With r2SCAN, we obtain for NbSiAs (P4/nmm) (+2% biaxial strain in the (001) plane) a ρλ figure of merit for c-axis transport of 38.92 10⁻¹⁶ Ω m², a strain-induced change in total energy of 13.52 meV atom⁻¹ and an average in-plane normal stress (+ tensile, − compressive) of 6.421 GPa.